According to DFT (PBEsol), titanium zirconium oxide (Ti$_{3}$ZrO$_{8}$) (space group P$\bar{4}$m2) has a volume of the conventional unit cell of 119.8 Å³ and a number of atoms in the cell of 12.
At the HSEsol level, cesium rubidium tungsten oxide (CsRbWO$_{4}$) (space group Pnma) shows a volume of the conventional unit cell of 598.1 Å³, a number of formula units Z of 4 and a volume per atom of 21.36 Å³.
At the r2SCAN+rVV10 level, CrVO$_{2}$(OH)$_{2}$ (space group C2/m) shows a volume of the conventional unit cell of 140.6 Å³ and a number of atoms in the cell of 16.
According to DFT (r2SCAN), potassium aluminum molybdenum oxide (KAlMo$_{2}$O$_{8}$) (space group P$\bar{3}$m1) has a volume of the conventional unit cell (Z = 1) of 187.6 Å³.
According to r2SCAN+D3(BJ), mercury magnesium zinc sulfide (Hg$_{2}$MgZn$_{3}$S$_{6}$) (space group Cm) has a volume of the conventional unit cell of 522.3 Å³, a number of formula units Z of 2 and a volume per atom of 21.76 Å³.
According to DFT (LDA), monoclinic ordered Cs1.5Rb0.5LiP (space group Pm, No. 6) has a volume of the conventional unit cell of 250.3 Å³, a number of atoms in the cell of 8 and a volume per atom of 31.29 Å³.
According to DFT (r2SCAN), BaW2O6 (space group P-31m) has a volume of the conventional unit cell of 139.7 Å³ and a number of atoms in the cell of 9.
At the DFT (r2SCAN) level, barium scandium tantalum oxide (Ba$_{2}$ScTaO$_{6}$) (space group P4/mmm) shows a volume of the conventional unit cell of 140.6 Å³, a number of atoms in the cell of 10 and a volume per atom of 14.06 Å³.
According to DFT (PBEsol), aluminum tantalum oxide (AlTaO$_{4}$) (space group Pbcn) has a volume of the conventional unit cell of 240.5 Å³ and a number of atoms in the cell of 24.
According to rev-vdW-DF2, iridium telluride (IrTe$_{3}$) (space group P$\bar{3}$1m) has a volume of the conventional unit cell of 220.8 Å³ and a number of formula units Z of 2.
At the DFT (LDA) level, PtNi$_{3}$Al$_{4}$ intermetallic (space group Im$\bar{3}$m) shows a volume of the conventional unit cell (16 atoms) of 194.7 Å³ and a volume per atom of 12.17 Å³.
At the DFT (r2SCAN) level, Ca2HgO3 (space group R-3m) shows a volume of the conventional unit cell (hexagonal axes, Z = 3) of 288.8 Å³ and a volume per atom of 16.04 Å³.
According to PBE+D3(BJ), Hg$_{2}$PI (space group R3m) has a volume of the conventional unit cell (hexagonal axes) of 382.3 Å³, a number of atoms in the cell of 12 and a volume per atom of 31.86 Å³.
At the DFT (LDA) level, gallium aluminum nitride (GaAlN$_{2}$) (space group P3m1) shows a volume of the conventional unit cell of 85.59 Å³ and a number of atoms in the cell of 8.
At the PET-MAD-S 1.6 (machine-learned potential) level, In3AlGaP3As2 (space group Cm) shows a volume of the conventional unit cell of 489.9 Å³ and a number of formula units Z of 2.
At the PET-OMAD-S (machine-learned potential) level, In$_{3}$GaP$_{3}$Sb (space group Pm) shows a volume of the conventional unit cell of 208.9 Å³ and a number of atoms in the cell of 8.